[PBE] BaHo2ZnO5 [I4/mcm] (remark: 4f moments left out): net moment = 0.00 μB per formula unit